DFT results

KCN (Pmmn) was studied in revPBE, where its formation energy equals -0.27 eV/atom. Experimentally, KCN (Fm-3m) has a formation enthalpy of -113 kJ/mol (298 K).
Within LDA, Ti2SiPTe2 (P-4m2) is found to have a formation energy of -0.80 eV/atom.
Ca3Rh2Sn7 (Cmmm) was studied in r2SCAN, where its formation energy equals -0.55 eV/atom.
Mg₃NBi (Pm3̄m) was studied in PBEsol, where its formation energy equals -0.57 eV/atom.
ordered CdSnAs₀.₅Sb₁.₅ (C2) was studied in rSCAN (remark: doubtful: it includes the strain energy of another functional's geometry), where its formation energy equals -0.11 eV/atom.
Within r2SCANh, Ba2TeO5 (C2/c) is found to have a formation energy of -2.26 eV/atom.
NbPd₅Si (P4/mmm) was studied in PBEsol, where its formation energy equals -0.54 eV/atom.
Within r2SCAN+rVV10, Rb₂MnF₅Br (I4mm) is found to have a formation energy of -2.77 eV/atom.
Within r2SCAN, KNaCuNbOTe₃ (P2₁/c) is found to have a formation energy of -1.08 eV/atom.
Li2FePuO6 (R3) was studied in r2SCAN+U, where its formation energy equals -2.23 eV/atom.
Pr₅Ga₃ (P4/ncc) was studied in r2SCAN, where its formation energy equals -0.54 eV/atom.
Within r2SCAN+rVV10, Ba₃BiSb (P2₁/c) is found to have a formation energy of -1.20 eV/atom.
ordered Cd₀.₂₅Hg₀.₇₅Se₀.₅Te₀.₅ (Cmm2) was studied in HSE06 (remark: doubtful: it includes the strain energy of another functional's geometry), where its formation energy equals -0.37 eV/atom.
rutile MoO₂ was studied in r2SCAN+U, where its formation energy equals -2.05 eV/atom. Experiment gives MoO2 (P42/mnm) a formation enthalpy of -130 kcal/mol (tetragonal, TiO2 type, 298 K).
SrPt₄O₈ (R3̄m) was studied in PBEsol (remark: doubtful: the cells may be in different spin or electronic states, so their differences needn't come from the stated change), where its formation energy equals -0.81 eV/atom.
Tl₂AgScF₆ (Fm3̄m) was studied in r2SCAN, where its formation energy equals -2.72 eV/atom.
Within r2SCAN, Sc4GeSe2Te (P2/m) is found to have a formation energy of -1.52 eV/atom.
Within r2SCAN+rVV10, Cs2Li2P2S6 (C2/m) is found to have a formation energy of -1.06 eV/atom.
Within r2SCAN+rVV10, Cs₃BaPb₂Cl₉ (P3̄m1) is found to have a formation energy of -2.08 eV/atom.
Li₂AgThCl₈ (P1̄) was studied in r2SCAN+rVV10, where its formation energy equals -1.85 eV/atom.
MgCu₂SiS₄ (I4̄2m) was studied in HSE06, where its formation energy equals -0.84 eV/atom.
Sr₂TiF₇ (P2₁/c) was studied in r2SCAN+U, where its formation energy equals -4.05 eV/atom.
FeCoAl₂ (I4₁/amd) was studied in LDA, where its formation energy equals -0.56 eV/atom.
Within r2SCAN+D4, Ag6Au2TeSe3 (R3) (remark: doubtful: it includes the strain energy of another functional's geometry) is found to have a formation energy of -0.09 eV/atom.